Within a search for surface states (r2SCAN), ZnBeS2 (zinc beryllium sulfide) (space group Pmc21) (remark: may differ on a face or cut of like energy) is found to have a calculated combined extension of occupied and unoccupied surface states into the gap of 0.10 eV, a calculated extent of occupied surface states into the band gap of 0.00 eV and a calculated energy depth to which empty surface states extend into the bandgap of 0.10 eV.

IrSiS (space group P21/c) was studied in a search for surface states (r2SCAN), where its calculated combined extension of occupied and unoccupied surface states into the gap equals 0.36 eV, its calculated extent of occupied surface states into the band gap equals 0.00 eV and its calculated energy depth to which empty surface states extend into the bandgap equals 0.36 eV.

Mg3In2AlP3Se2S (space group Pmn21) was studied in a search for surface states (r2SCAN+rVV10), where its calculated combined extension of occupied and unoccupied surface states into the gap equals 0.03 eV, its calculated extent of occupied surface states into the band gap equals 0.03 eV and its calculated energy depth to which empty surface states extend into the bandgap equals 0.00 eV.